Simulation summary

Within MACE-MPA-0 (machine-learned potential), ZnGaAlO4 (Imma) is found to have a volume of the conventional unit cell (28 atoms) of 288.3 Å³ and a volume per atom of 10.29 Å³.
Within r2SCAN+rVV10, Ra4CrSe5 (P4/nmm) is found to have a unit cell volume of 701.8 Å³ and a number of atoms in the cell of 20.
Within DFT (PBE), Li5Ta4O8 (F-43m) (remark: doubtful: the cells may differ in a second way, such as a distortion that only some of them made, so their differences needn't come from the stated change) is found to have a unit-cell volume of 649.1 Å³ and a number of formula units Z of 4.
CsTlGe2Cl6 (P4/mmm) was studied in DFT (PBEsol), where its unit-cell volume (Z = 1) equals 276.8 Å³.
Sr2Ti2Sb2OF2 (I4/mmm) was studied in SevenNet-0 (machine-learned potential), where its conventional cell volume (18 atoms) equals 360.0 Å³.
Within r2SCAN+rVV10, NaBaCl3 (Cmcm) is found to have a volume of the conventional unit cell (Z = 4) of 533.4 Å³.
Within hybrid DFT (HSE06), Mo2O3 (R-3c) is found to have a unit cell volume (hexagonal axes) of 307.0 Å³ and a number of atoms in the cell of 30.
Within MACE-MPA-0 (machine-learned potential), Ti4GaSnN2 (P-6m2) is found to have a volume of the conventional unit cell of 109.8 Å³, a number of atoms in the cell of 8 and a volume per atom of 13.73 Å³.
Rh3Zn5 (Pnma) was studied in r2SCAN+rVV10, where its cell volume V equals 424.0 Å³ and its number of atoms in the cell equals 32.
Within DFT (r2SCAN), WHfCSi (R3m) is found to have a volume of the conventional unit cell (hexagonal axes) of 170.8 Å³ and a number of atoms in the cell of 12.
LiBa2InTe3 (P-3m1) was studied in r2SCAN+rVV10, where its unit cell volume equals 508.2 Å³ and its number of formula units Z equals 2.
Within PET-MAD-S 1.6 (machine-learned potential), PbHfSe3 (P-1) is found to have a volume of the conventional unit cell of 286.8 Å³, a number of formula units Z of 2 and a volume per atom of 28.68 Å³.
Within DFT (PBE), Ag2HgSnS4 (I-4) is found to have a cell volume of 407.0 Å³ and a number of formula units Z of 2.
Within SCAN, MgPbSn2Te4 (P2/m) is found to have a volume of the unit cell (8 atoms) of 250.3 Å³.
CdMgO2 (P4/mmm) was studied in MS2, where its unit cell volume equals 46.49 Å³ and its number of formula units Z equals 1.
IrPSe (Pbca) was studied in DFT (r2SCAN), where its unit cell volume equals 405.4 Å³, its number of atoms in the cell equals 24 and its volume per atom equals 16.89 Å³.
Sc4Te5Se (C2) was studied in AM05, where its cell volume V equals 573.7 Å³ and its number of formula units Z equals 2.
Within PET-OMAD-S (machine-learned potential), Mo2WO9 (Cmmm) is found to have a unit cell volume of 359.2 Å³, a number of formula units Z of 2 and a volume per atom of 14.96 Å³.
Cs2NiSb2 (Immm) was studied in DFT (r2SCAN), where its cell volume (10 atoms) equals 386.4 Å³.
Within MACE-MPA-0 (machine-learned potential), LaRh2Cu4 (I4/mmm) is found to have a unit cell volume (Z = 2) of 220.1 Å³.
Within MACE-MPA-0 (machine-learned potential), PtIrPd2Ge2Si2 (Pm) is found to have a cell volume V (Z = 1) of 125.0 Å³.
TaReS2Se2 (R3m) was studied in optB88-vdW, where its volume of the unit cell (hexagonal axes, 18 atoms) equals 361.5 Å³.
Rb3CrS4 (I-43m) was studied in DFT (PBEsol), where its unit cell volume equals 479.0 Å³ and its number of formula units Z equals 2.
Within r2SCANh, Mg3Sb2 (I4_1/acd) is found to have a conventional cell volume (Z = 32) of 4686 Å³ and a volume per atom of 29.29 Å³.